Laboratory data

compound	Sommerfeld coefficient (measured) [×10⁻⁴ k_B/K per atom]
Zr65Cu35 (amorphous)	4.7
Fe80P14B6 (amorphous, metallic glass)	7.6
Hf23Nb21Re16Ti20Zr20 (Im-3m)	7
Mo40Ru40P20 (amorphous, metallic glass)	3.4
Ca60Al40 (amorphous)	1.97
Zr70Pd30 (amorphous)	5.7
Cd85.1Yb14.9 (icosahedral quasicrystal (Tsai-type))	1.3
Al63Cu25Fe12 (icosahedral quasicrystal)	0.31
Al56.1Li33.7Cu10.2 (icosahedral quasicrystal (Bergman-type))	0.42